{"formula": "rhombohedral Y4Zn3In", "sg": "R-3m", "xc": "r²SCAN", "volume of the unit cell (hexagonal axes, 24 atoms) [Å³]": 568.6}
{"formula": "monoclinic AgAl3As2Te2", "sg": "C2", "xc": "r2SCAN+rVV10", "volume of the unit cell (Z = 2) [Å³]": 419.8}
{"formula": "CsAlS2", "sg": "C2/c", "xc": "HSE", "volume of the unit cell (16 atoms) [Å³]": 510.6}
{"formula": "orthorhombic Tl2Te3", "sg": "Immm", "xc": "r2SCAN+rVV10", "volume of the unit cell [Å³]": 340.1, "number of formula units Z": 2}
{"formula": "monoclinic Li2GaBO4", "sg": "Pc", "xc": "r²SCAN", "volume of the unit cell [Å³]": 142.2, "number of formula units Z": 2}
{"formula": "hexagonal CoPd3", "sg": "P6_3/mmc", "xc": "r²SCAN", "volume of the unit cell [Å³]": 113.3, "number of atoms in the cell": 8}
{"formula": "wurtzite CdTe", "xc": "revPBE", "volume of the unit cell (Z = 2) [Å³]": 148.5, "volume per atom [Å³]": 37.12}
{"formula": "orthorhombic V2RuB2", "sg": "Cmmm", "xc": "r²SCAN", "volume of the unit cell [Å³]": 99.20, "number of atoms in the cell": 10}
{"formula": "orthorhombic Y2ThNi2", "sg": "Pnnm", "xc": "r²SCAN", "volume of the unit cell [Å³]": 466.4, "number of atoms in the cell": 20}
{"formula": "tetragonal Mg2Sc2Cu", "sg": "I4/mmm", "xc": "PET-MAD-S 1.6 (machine-learned potential)", "volume of the unit cell (Z = 2) [Å³]": 206.9, "volume per atom [Å³]": 20.69}
{"formula": "orthorhombic TlBaAlTa2Si2O12", "sg": "P2_12_12_1", "xc": "r²SCAN", "volume of the unit cell [Å³]": 1062, "number of formula units Z": 4, "volume per atom [Å³]": 13.98}
{"formula": "B1 SrO", "xc": "GGA-PBEsol", "volume of the unit cell (Z = 4) [Å³]": 134.4}
{"formula": "Fe12Pd3Pt", "sg": "Im-3m", "xc": "MACE-MPA-0 (machine-learned potential)", "volume of the unit cell [Å³]": 416.6, "number of formula units Z": 2}
{"formula": "orthorhombic WMoIrPt", "sg": "Pmmm", "xc": "LDA", "volume of the unit cell [Å³]": 58.39, "number of formula units Z": 1, "volume per atom [Å³]": 14.60}
{"formula": "tetragonal VAs2", "sg": "I4/mmm", "xc": "LDA", "volume of the unit cell (Z = 2) [Å³]": 87.56}
{"formula": "orthorhombic Sn3Ge5", "sg": "Pmm2", "xc": "r²SCAN", "volume of the unit cell (8 atoms) [Å³]": 218.2}